formula	space group	system	functional	Seebeck coefficient calculated with AMSET at 900 K and an electron concentration of 10¹⁹ cm⁻³ [uV/K]	n-type PF_max at 900 K calculated with AMSET [μW/(cm K²)]	AMSET-calculated best-axis power factor (PF) at 900 K, maximized over electron concentration [μW/(cm K²)]	best-to-worst-axis S²σ ratio at 900 K from AMSET, at the electron concentration that maximizes the best-axis S²σ	maximum n-type thermoelectric figure of merit at 900 K for an assumed κ_L
ordered Mg0.25Cd0.75Te2	No. 148	temperature: 900, bands: hse06, carriers: electrons, doping: 19	AMSET without the carriers' screening of phonons (r2SCAN's bands fitted to HSE06's, with spin-orbit coupling)	-449	12.1	14.6	1.3	0.83